DFT results

r²SCAN run on orthorhombic ScHf2Zr7 intermetallic (Immm) finished: elastic constant (C44) = 27.1 GPa, elastic constant (C55) = 39.6 GPa, elastic constant (C66) = 52.1 GPa
r²SCAN run on monoclinic Y6BiP3Se2 (C2/m) finished: elastic constant (C11) = 177 GPa, elastic constant (C12) = 28.9 GPa, elastic constant (C13) = 35.4 GPa, elastic constant (C22) = 150 GPa, elastic constant (C23) = 65.1 GPa, elastic constant (C33) = 142 GPa
r²SCAN+U run on monoclinic MgFeGe2O6 (C2/c) finished: elastic constant (C46) = 13.6 GPa
r²SCAN and HSE06 run on Gd3Lu13O24 (C2) finished: elastic constant (C11) = 258 GPa, elastic constant (C12) = 118 GPa, elastic constant (C13) = 98.8 GPa, elastic constant (C22) = 238 GPa, elastic constant (C23) = 120 GPa, elastic constant (C33) = 259 GPa
r²SCAN+rVV10 run on tetragonal Ag2MgSiTe4 (I-42m) finished: elastic constant (C11) = 58.4 GPa, elastic constant (C12) = 41.6 GPa, elastic constant (C13) = 40.0 GPa, elastic constant (C33) = 56.9 GPa, elastic constant (C44) = 17.9 GPa, elastic constant (C66) = 18.9 GPa
r²SCAN run on triclinic Cu2RhTeO6 (P-1) finished: elastic constant (C11) = 203 GPa, elastic constant (C12) = 74.9 GPa, elastic constant (C13) = 71.6 GPa, elastic constant (C22) = 137 GPa, elastic constant (C23) = 101 GPa, elastic constant (C33) = 190 GPa
r²SCAN run on SrRhC2 (Amm2) finished: elastic constant (C11) = 134 GPa, elastic constant (C12) = 36.1 GPa, elastic constant (C13) = 55.7 GPa, elastic constant (C22) = 308 GPa, elastic constant (C23) = 125 GPa, elastic constant (C33) = 232 GPa
r²SCAN run on Sc5Pt4In (P4/mmm) finished: elastic constant (C11) = 166 GPa, elastic constant (C12) = 97.0 GPa, elastic constant (C13) = 104 GPa, elastic constant (C33) = 130 GPa, elastic constant (C44) = 55.3 GPa, elastic constant (C66) = 50.9 GPa
r²SCAN+U run on Sm2MnTiO6 (P21/c) finished: elastic constant (C44) = 103 GPa, elastic constant (C55) = 81.0 GPa, elastic constant (C66) = 70.5 GPa, elastic constant (C15) = -0.6 GPa, elastic constant (C25) = -8.9 GPa, elastic constant (C35) = 11.8 GPa
r²SCAN run on orthorhombic YSc5Rh6 intermetallic (Cmmm) finished: elastic constant (C11) = 215 GPa, elastic constant (C12) = 110 GPa, elastic constant (C13) = 107 GPa, elastic constant (C22) = 215 GPa, elastic constant (C23) = 105 GPa, elastic constant (C33) = 217 GPa
r²SCAN+rVV10 run on triclinic C22H24CuN4O4 (P-1) finished: elastic constant (C45) = 0.3 GPa, elastic constant (C46) = -3.5 GPa, elastic constant (C56) = 3.6 GPa
r²SCAN run on Sc2Mg2Ag (I4/mmm) finished: elastic constant (C11) = 87.1 GPa, elastic constant (C12) = 41.0 GPa, elastic constant (C13) = 48.4 GPa, elastic constant (C33) = 66.1 GPa, elastic constant (C44) = 53.9 GPa, elastic constant (C66) = 43.8 GPa
r²SCAN+rVV10 run on hexagonal strontium bismuth nitride (Sr3BiN) (P63/mmc) finished: elastic constant (C11) = 74.4 GPa, elastic constant (C12) = 16.4 GPa, elastic constant (C13) = 7.3 GPa, elastic constant (C33) = 99.9 GPa, elastic constant (C44) = 6.8 GPa
r²SCAN+rVV10 run on orthorhombic BaIn2Te2Se2 (Cccm) finished: elastic constant (C11) = 69.5 GPa, elastic constant (C12) = 16.4 GPa, elastic constant (C13) = 16.9 GPa, elastic constant (C22) = 43.4 GPa, elastic constant (C23) = 13.7 GPa, elastic constant (C33) = 45.0 GPa
r²SCAN+rVV10 run on triclinic C6H6ClO2PSn (P-1) finished: elastic constant (C24) = 2.1 GPa, elastic constant (C25) = 0.5 GPa, elastic constant (C26) = -2.1 GPa, elastic constant (C34) = 5.6 GPa, elastic constant (C35) = -1.8 GPa, elastic constant (C36) = 0.1 GPa
r²SCAN run on tetragonal lanthanum iron nickel silicide (LaFeNiSi2) (I-4m2) finished: elastic constant (C11) = 212 GPa, elastic constant (C12) = 63.1 GPa, elastic constant (C13) = 76.9 GPa, elastic constant (C33) = 150 GPa, elastic constant (C44) = 87.0 GPa, elastic constant (C66) = 61.2 GPa
r²SCAN run on monoclinic barium phosphide (Ba3P14) (P21/c) finished: elastic constant (C46) = 2.6 GPa
r²SCAN+U run on FeVO4·H2O (P-1) finished: elastic constant (C24) = 1.7 GPa, elastic constant (C25) = -2.7 GPa, elastic constant (C26) = 21.0 GPa, elastic constant (C34) = -11.1 GPa, elastic constant (C35) = -13.7 GPa, elastic constant (C36) = 3.1 GPa
r²SCAN run on BaMgIrAl2 (P4/mmm) finished: elastic constant (C11) = 205 GPa, elastic constant (C12) = 14.5 GPa, elastic constant (C13) = 13.2 GPa, elastic constant (C33) = 161 GPa, elastic constant (C44) = 27.4 GPa, elastic constant (C66) = 29.3 GPa
r²SCAN+rVV10 run on monoclinic MgSb2F12 (C2) finished: elastic constant (C44) = 11.0 GPa, elastic constant (C55) = 18.4 GPa, elastic constant (C66) = 23.2 GPa, elastic constant (C15) = 2.4 GPa, elastic constant (C25) = -2.6 GPa, elastic constant (C35) = 0.8 GPa
r²SCAN run on Sr3In2Si4 (C2/m) finished: elastic constant (C11) = 64.8 GPa, elastic constant (C12) = 50.5 GPa, elastic constant (C13) = 20.6 GPa, elastic constant (C22) = 105 GPa, elastic constant (C23) = 22.3 GPa, elastic constant (C33) = 100 GPa
r²SCAN+rVV10 and r²SCAN run on tetragonal silver gold aluminum telluride (AgAuAl2Te4) (I-4) finished: elastic constant (C11) = 71.2 GPa, elastic constant (C12) = 45.9 GPa, elastic constant (C13) = 47.2 GPa, elastic constant (C33) = 67.9 GPa, elastic constant (C44) = 24.4 GPa, elastic constant (C66) = 26.2 GPa
r²SCAN run on Mg2Ag4ZnGa2 (C2/m) finished: elastic constant (C46) = 7.8 GPa
r²SCAN+rVV10 run on triclinic C8H5N5 (P-1) finished: elastic constant (C24) = -2.8 GPa, elastic constant (C25) = 0.0 GPa, elastic constant (C26) = -6.3 GPa, elastic constant (C34) = -1.9 GPa, elastic constant (C35) = 0.0 GPa, elastic constant (C36) = 2.5 GPa
r²SCAN run on Pr2Co2Al (C2/c) finished: elastic constant (C11) = 104 GPa, elastic constant (C12) = 51.4 GPa, elastic constant (C13) = 55.4 GPa, elastic constant (C22) = 81.9 GPa, elastic constant (C23) = 48.1 GPa, elastic constant (C33) = 109 GPa
r²SCAN run on monoclinic silver arsenide (Ag2As3) (C2/m) finished: elastic constant (C44) = 26.4 GPa, elastic constant (C55) = 23.8 GPa, elastic constant (C66) = 2.8 GPa, elastic constant (C15) = -15.9 GPa, elastic constant (C25) = -1.7 GPa, elastic constant (C35) = -3.6 GPa
r²SCAN run on orthorhombic Y2AgSn intermetallic (Amm2) finished: elastic constant (C44) = 30.0 GPa, elastic constant (C55) = 47.0 GPa, elastic constant (C66) = 58.9 GPa
r²SCAN run on FeB-type EuCu finished: elastic constant (C44) = 22.3 GPa, elastic constant (C55) = 16.9 GPa, elastic constant (C66) = 21.2 GPa
r²SCAN+rVV10 run on monoclinic C6H4BrNO2Pb (C2/c) finished: elastic constant (C44) = 11.2 GPa, elastic constant (C55) = 8.7 GPa, elastic constant (C66) = 13.0 GPa, elastic constant (C15) = -3.1 GPa, elastic constant (C25) = -5.8 GPa, elastic constant (C35) = -1.5 GPa
r²SCAN run on MgNi2As2 (C2/m) finished: elastic constant (C44) = 15.7 GPa, elastic constant (C55) = 26.3 GPa, elastic constant (C66) = 56.6 GPa, elastic constant (C15) = -2.5 GPa, elastic constant (C25) = -3.2 GPa, elastic constant (C35) = 1.2 GPa
r²SCAN run on tetragonal Hf4ZrRu5 intermetallic (P4/mmm) finished: elastic constant (C11) = 398 GPa, elastic constant (C12) = 110 GPa, elastic constant (C13) = 109 GPa, elastic constant (C33) = 400 GPa, elastic constant (C44) = 83.8 GPa, elastic constant (C66) = 84.0 GPa
r²SCAN+rVV10 run on monoclinic Sr2ZnSbP (P21/m) finished: elastic constant (C46) = -0.8 GPa